Simulation summary

Within PBEsol, Ti$_2$V$_3$CN$_4$ (space group P$\bar{6}$m2, no. 187) is found to have a lowest zone-centre optic mode frequency (negative when imaginary) of 110.5 cm^-1.